trigonal Ta$_{5}$Mo (P$\bar{3}$m1, No. 164) / EAM (force field) / unit cell volume 105.2 Å³ / number of formula units Z 1
monoclinic Na$_{2}$CS$_{3}$ (sodium thiocarbonate) (C2/c, No. 15) / DFT (r2SCAN) / unit cell volume (24 atoms) 636.0 Å³ / volume per atom 26.50 Å³